Calculated properties

[HSE06 hybrid DFT] Mg3MoW2Rh6 [Cmmm]: volume of the conventional unit cell = 349.7 Å³, number of formula units Z = 2